First-principles data

Within PBEsol, TaSi2CGe2 in P3m1 is found to have a unit cell volume of 107.2 Å³ and a number of formula units Z of 1.

Ba3Ca13 in Amm2, #38 was studied in r2SCAN, where its unit cell volume equals 1504 Å³ and its number of formula units Z equals 2.

Within r2SCAN, RuPt2Al3 in P4/mmm, #123 is found to have a unit cell volume of 83.49 Å³ and a number of atoms in the cell of 6.

LaCoAl4 in Pmma, #51 was studied in r2SCAN, where its unit cell volume equals 217.1 Å³ and its number of atoms in the cell equals 12.

Within HSE06, La9Ni5O19 in Fmm2, #42 is found to have a unit cell volume (132 atoms) of 1870 Å³.

fcc Au was studied in PBE, where its unit cell volume (4 atoms) equals 71.36 Å³ and its volume per atom equals 17.84 Å³.

Co3PbC in Pm-3m, #221 was studied in PBE, where its unit cell volume equals 59.35 Å³, its number of atoms in the cell equals 5 and its volume per atom equals 11.87 Å³.

corundum-type Ti2O3 in R-3c, #167 was studied in r2SCAN+D3, where its unit cell volume (hexagonal axes, Z = 6) equals 306.3 Å³.

Within PBE, Ti2TaAl3 in Pmmm, #47 is found to have a unit cell volume (Z = 1) of 98.98 Å³.

Ba4RhAsBrCl in P2/m was studied in r2SCAN+D3(BJ), where its unit cell volume (8 atoms) equals 281.9 Å³.

Li6Pt2Cu in R-3m, #166 was studied in r2SCAN, where its unit cell volume (hexagonal axes) equals 359.6 Å³ and its number of formula units Z equals 3.

Within PBEsol, SnS2 in P42/mnm is found to have a unit cell volume (Z = 2) of 139.1 Å³.